First-principles data

crystal  symmetry  system  theory  remark  result
ZnN6  C2  chlorine-on-zinc substitution, 25% Cl-doped  r²SCAN+D3(BJ)-ATM  -  net spin magnetization integrated over the cell 1 μ_B; largest on-site spin moment 0.130 μ_B
ordered In0.875Al0.125N  P3m1  neutral nitrogen vacancy defect (site 1 of 8), 48 atoms per supercell  DFT (r2SCAN)  doubtful: the moment doesn't fit the electron count, so bands are partly filled on this k-mesh  net spin magnetization integrated over the cell 0.751 μ_B; largest on-site spin moment 0.068 μ_B
MgCaAsO4F  C2/c  bismuth-on-calcium substitution, on 1 of 4 sublattice sites  DFT (r2SCAN)  -  net spin magnetization integrated over the cell 1 μ_B; largest on-site spin moment 0.270 μ_B
MnScAsO  P4/nmm  hafnium-on-scandium substitution, on 1 of 8 sublattice sites  DFT (r2SCAN)  doubtful  net spin magnetization integrated over the cell 15.6 μ_B
Al2Mg3Se6  R3  neutral aluminum on the magnesium site, 33 atoms per supercell  rSCAN  -  net spin magnetization integrated over the cell 1 μ_B; largest on-site spin moment 0.172 μ_B
Cr4GaCuS8  F-43m  neutral copper on the sulfur site (next to 3 Cr and 1 Cu), 28 atoms per supercell  SOGGA11  not the ground state; doubtful: the moment doesn't fit the electron count, so bands are partly filled on this k-mesh  net spin magnetization integrated over the cell 23.45 μ_B; largest on-site spin moment 2.793 μ_B
BiLa3O3  C2/m  hafnium-on-lanthanum substitution (site 1 of 3), on 1 of 18 sublattice sites  AM05  -  net spin magnetization integrated over the cell 1 μ_B; largest on-site spin moment 0.029 μ_B
ordered Rb0.5Li0.5Br  Immm  neutral lithium vacancy defect, 40 atoms per supercell  DFT (LDA)  -  net spin magnetization integrated over the cell 1 μ_B; largest on-site spin moment 0.303 μ_B